DFT results

* Na4PtO4 (No. 12): r2SCAN meta-GGA hull distance 28 meV/atom, cohesive energy of the solid 3.69 eV/atom, ρ 4.87 g/cm3, E_form (SOC) -1.326 eV/atom
* Cs2AgCeI6 (No. 225): r2SCAN+U hull distance 18 meV/atom, ρ 4.56 g/cm3
* K3MgH5 (No. 140): r2SCAN meta-GGA hull distance 40 meV/atom, cohesive energy of the solid 2.07 eV/atom, ρ 1.46 g/cm3
* C26H16F8P2 (P-1): r2SCAN+rVV10 hull distance 321 meV/atom, cohesive energy of the solid 5.15 eV/atom, ρ 1.67 g/cm3